DFT results

* RuTa₃ (space group Pm3̄n): LAK unit-cell volume 140.9 Å³, number of atoms in the cell 8